{"compound": "AsBa₃P₂", "space_group": "P6̄2m, #189", "method": "r2SCAN+rVV10 shifted to the HSE06 gap", "calculated excess of the optical onset over the energy gap [eV]": 0.46, "threshold energy for direct absorption of 10 per micrometer [eV]": 1.88, "direct optical absorption coefficient α at λ = 589 nm [per μm]": 20, "ideal solar cell efficiency η (thickness L = 0.5 μm, direct absorption) [%]": 20.9}
{"compound": "TbTe₂Tl", "space_group": "R3̄m, #166", "method": "r2SCAN+rVV10 shifted to the HSE06 gap", "remark": "4f levels left out", "calculated excess of the optical onset over the energy gap [eV]": 1.47, "threshold energy for direct absorption of 10 per micrometer [eV]": 2.92, "direct optical absorption coefficient α at λ = 589 nm [per μm]": 0.029, "ideal solar cell efficiency η (thickness L = 0.5 μm, direct absorption) [%]": 4.4}